Computed values

| formula | space group | system | functional | result |
|---|---|---|---|---|
| Ca11Si4O18S | I4/mmm | electrons | HSE06 with spin–orbit coupling | Seebeck coefficient at 600 K (doping 1e+18 per cm³) -481 μV/K; Seebeck coefficient at 600 K (doping 1e+19 per cm³) -286 μV/K; Seebeck coefficient at 600 K (doping 1e+20 per cm³) -116 μV/K |
| tetragonal Mg3HgTe4 | No. 121 | (101) surface plane | r2SCAN+rVV10 | surface energy 0.52 J/m2 |
| CaAl2Si2-type BaCd2As2 | - | - | r2SCAN+rVV10 | electron density of states mass 0.40 m_e; effective density of conduction states at 300 K 6.3e+18 per cm³; distance to the next conduction band 0.08 eV; hole mass 0.35 m_e; hole density of states mass 0.71 m_e; effective density of valence states at 300 K 1.5e+19 per cm³ |
| monoclinic CeNiSb2 | No. 11 | - | r²SCAN | electrons per atom (filled shells, Sb 5s) 1.6; band centre from the Fermi level (filled shells, Sb 5s) -9.52 eV; electrons per atom (filled shells, Sb 5p) 3.4; band centre from the Fermi level (filled shells, Sb 5p) -2.99 eV |